Calculated properties

orthorhombic Ba₂InSbSe₅ (space group Cmc2₁) was studied in rVV10, where its cell volume equals 1120 Å³, its number of formula units Z equals 4 and its volume per atom equals 31.12 Å³.